First-principles data

We ran EAM (force field) on Al$_2$WTa in Pm, #6 (remark: doubtful: it relaxed to a cell whose proportions differ from the given one's by over 8%) and found that its cell volume is 71.10 Å³, its number of formula units Z is 1 and its volume per atom is 17.78 Å³.

When scheelite-type ScVO4 in I41/a is calculated with PET-OMAD-S (machine-learned potential), the unit cell volume (Z = 4) is 246.6 Å³.

We ran r2SCAN+rVV10 on CsCuCl3 in P6122 and found that its volume of the unit cell (30 atoms) is 792.6 Å³.

When LaSbP2 in Cm is calculated with SevenNet-0 (machine-learned potential), the volume of the conventional unit cell is 197.2 Å³ and the number of atoms in the cell is 8.

When NbCl$_5$ in P-1, #2 is calculated with r2SCAN+rVV10, the cell volume is 311.4 Å³ and the number of formula units Z is 2.

We ran DFT (r2SCAN) on CsRbZrO3 in C2/c and found that its volume of the unit cell is 515.0 Å³ and its number of atoms in the cell is 24.

When NaZn4Bi3 in R-3m is calculated with DFT (PBE), the unit cell volume (hexagonal axes, Z = 3) is 662.4 Å³.

When Tl$_2$Te in Cmcm, #63 is calculated with DFT (PBEsol), the unit cell volume (Z = 4) is 414.4 Å³.